First-principles data

When Tl3TiOF5 (P1) is calculated with r²SCAN, the m_e* (15° from [11̄1̄]) is 4.0 m_e, the m_e* (24° from [11̄1]) is 12 m_e and the m_e* (25° from [111̄]) is 15 m_e.